{"formula": "rhombohedral NaMn3AlO8", "sg": "R-3m, No. 166", "xc": "a learned potential, quasi-harmonic to first order, on a structure that the potential relaxed and DFT didn't", "MLIP-predicted CLTE at T = 300 K, averaged over the three axes [10⁻⁶/K]": 7.4, "mean α_L (ML potential, 300–1000 K) [10⁻⁶/K]": 9.5, "MLIP-predicted mode-averaged Gruneisen parameter at T = 300 K": 0.99, "constant-volume temperature derivative of pressure at 300 K from a machine-learned force field [MPa/K]": 2.75, "MLIP-predicted coefficient of thermal expansion α_a at 300 K [10⁻⁶/K]": 8.9, "b-axis CTE at 300 K (ML potential) [10⁻⁶/K]": 8.9}